DFT results

compound  symmetry  system  theory  remark  result
Y(HCO2)3  R3m, no. 160  -  r2SCAN  -  second-order elastic constant C11 152 GPa; second-order elastic constant C12 80.6 GPa; second-order elastic constant C13 55.5 GPa; second-order elastic constant C33 140 GPa; second-order elastic constant C44 37.1 GPa; second-order elastic constant C14 -8.2 GPa
rock-salt LaN (311)  Fm-3m, no. 225  half a plane of La termination above N, from the bulk band edges  r2SCAN  -  CBM depth below vacuum 1.83 eV
Ca2Pt7ZnP3  I-4m2, no. 119  -  r2SCAN  -  real permittivity ε′ at 633 nm -3.9; dielectric loss factor ε″ at 633 nm wavelength 20
K2Fe(SO4)2·2H2O  P-1, no. 2  -  r²SCAN+U  -  potassium 3p occupation number per atom 6.0; K 3p-band center vs. VBM (occupied states) -12.55 eV; iron 3d occupation number per atom 6.2; Fe 3d-band center vs. VBM (occupied states) -3.09 eV; hydrogen 1s occupation number per atom 0.4; H 1s-band center vs. VBM (occupied states) -8.70 eV
CsCu2Br3  Cmcm  -  r²SCAN+rVV10 shifted to the HSE06 gap  -  n (E ∥ a, λ = 589 nm) 1.95; nb(589 nm) 1.96; refractive index nc at 589 nm 1.96
Pb2CuPaS5  Cmc21  -  r2SCAN  -  dNN(Cu–S) 2.29 Å; dNN(Pa–S) 2.61 Å; dNN(Pb–S) 2.83 Å
Ti3Cu4Sn4  Immm, no. 71  -  r2SCAN  -  atomic volume 17.6 A^3/atom
Bi6Ti3WO18  P1, no. 1  -  r2SCAN  -  shear modulus 51.4 GPa; Young's modulus 125 GPa; Poisson's ratio 0.21; density 8.44 g cm⁻³; bulk modulus 71.6 GPa; universal elastic anisotropy (AU) 0.60
CrGe2F6  C2/c, no. 15  -  r²SCAN+U+rVV10 and HSE06  -  static dielectric constant ε0 7.3
melt-quenched amorphous SiN0.075 (ρ = 2.479 g/cm³)  -  -  r²SCAN+rVV10  a learned potential made the glass  harmonic specific heat at 500 K 0.834 kJ/(kg K); harmonic specific heat at 600 K 0.858 kJ/(kg K)
WFeRuZn  F-43m  -  r2SCAN  -  magnetic moment per atom 0.00 μ_B/atom
hexagonal Sc2O2S(0001) on cubic PbSe(100)  -  -  r²SCAN+rVV10 with HSE06 band edges  -  Ev(Sc2O2S) - Ev(PbSe) -1.32 eV